{"compound": "MnFeF6", "space_group": "C2/c", "method": "r²SCAN", "cell volume [Å³]": 549.4, "number of atoms in the cell": 32}
{"compound": "Ge2O", "space_group": "Immm", "method": "r²SCAN+U", "cell volume [Å³]": 248.2, "number of atoms in the cell": 12}
{"compound": "AlInGa2S6", "space_group": "R3", "method": "PET-OMat-S (machine-learned potential)", "cell volume (hexagonal axes) [Å³]": 584.0, "number of formula units Z": 3, "volume per atom [Å³]": 19.47}
{"compound": "CsClF6", "space_group": "R-3m", "method": "GGA-PBEsol", "cell volume (hexagonal axes) [Å³]": 433.3, "number of formula units Z": 3, "volume per atom [Å³]": 18.06}
{"compound": "AgSnBi", "space_group": "Cm", "method": "PET-OMat-S (machine-learned potential)", "cell volume (6 atoms) [Å³]": 168.4}
{"compound": "VPbS2", "space_group": "P63/mmc", "method": "PET-MAD-S 1.6 (machine-learned potential)", "cell volume [Å³]": 161.9, "number of formula units Z": 2}
{"compound": "ordered Zr0.5Hf0.5N", "space_group": "P-6m2", "method": "GGA-PBE", "cell volume [Å³]": 47.63, "number of atoms in the cell": 4}
{"compound": "La3NbO7", "space_group": "Cmcm", "method": "SevenNet-0 (machine-learned potential)", "cell volume (Z = 4) [Å³]": 671.3}